First-principles data

r2SCAN run on Na3PdRh3O8 in R-3m finished: cell volume (hexagonal axes, Z = 3) = 516.1 Å³
r2SCAN+rVV10 run on CuY₅Te₄ in I4/m finished: unit cell volume (Z = 2) = 560.6 Å³
HSE06 run on In₃Al₂P₂Bi₃ in R3m finished: cell volume (hexagonal axes, 30 atoms) = 913.4 Å³, volume per atom = 30.45 Å³
r2SCAN run on wolframite-type magnesium molybdate finished: unit cell volume = 130.6 Å³, number of formula units Z = 2
PET-MAD-S 1.6 (machine-learned potential) run on HfCdF₆ in Fm-3m finished: unit cell volume (Z = 4) = 599.0 Å³, volume per atom = 18.72 Å³
rMS-RPBEl run on Sr2AuP in R-3m finished: unit-cell volume (hexagonal axes) = 399.1 Å³, number of atoms in the cell = 12
r2SCAN+rVV10 run on AlTl₂NaF₆ in Fm-3m finished: conventional cell volume = 561.0 Å³, number of formula units Z = 4
PBE+U run on Cr₂FeGe₂O₈ in P2₁/c finished: conventional cell volume (26 atoms) = 303.7 Å³, volume per atom = 11.68 Å³
PBEsol run on TiGeSi₂O₈ in Immm finished: unit-cell volume (Z = 2) = 213.2 Å³
r2SCAN+rVV10 run on TiPb₂O₅ in Pc finished: volume of the conventional unit cell (80 atoms) = 1049 Å³
PET-MAD-S 1.6 (machine-learned potential) run on Mo₄Ta₂BC₃ in Amm2 finished: conventional cell volume (20 atoms) = 228.5 Å³
B3LYP run on cryolite (trisodium hexafluoroaluminate) finished: unit-cell volume = 239.0 Å³, number of atoms in the cell = 20, volume per atom = 11.95 Å³
MACE-MPA-0 (machine-learned potential) run on Ga₂CoRu in P4/mmm finished: unit cell volume = 52.46 Å³, number of formula units Z = 1, volume per atom = 13.12 Å³
r2SCAN+rVV10 run on Pd5Te6 in C2/m finished: conventional cell volume = 511.1 Å³, number of atoms in the cell = 22
optB86b-vdW run on NaAgCdSnO4 in I-4 finished: unit cell volume (16 atoms) = 260.3 Å³, volume per atom = 16.27 Å³
PBEsol run on α-GeTe in R3m finished: unit cell volume (hexagonal axes) = 156.9 Å³, number of atoms in the cell = 6
r2SCAN run on Au₃Nb₁₂Ta in Pmmm finished: volume of the conventional unit cell = 286.6 Å³, number of atoms in the cell = 16
SevenNet-l3i5 (machine-learned potential) run on Al₄CuNi₃ in R-3m finished: volume of the conventional unit cell (hexagonal axes) = 294.1 Å³, number of atoms in the cell = 24
PET-OMat-S (machine-learned potential) run on Nb₅C₂N₃ in R-3m finished: unit cell volume (hexagonal axes, Z = 3) = 337.1 Å³, volume per atom = 11.24 Å³
vdW-DF2 run on PbSn₃S₄ in Pm-3m finished: volume of the conventional unit cell = 232.2 Å³, number of formula units Z = 1, volume per atom = 29.02 Å³
r2SCAN+rVV10 run on LiSiB₆ in Cmce finished: unit cell volume (Z = 8) = 561.9 Å³
r2SCAN+U run on Sc₂CoO₄ in Fd-3m finished: conventional cell volume (56 atoms) = 669.2 Å³, volume per atom = 11.95 Å³
HSE06+D3 run on AlScP₂ in I-42d finished: unit cell volume = 355.4 Å³, number of formula units Z = 4
PBEsol run on Cu₈SiGe in P4/m finished: conventional cell volume = 117.4 Å³, number of formula units Z = 1, volume per atom = 11.74 Å³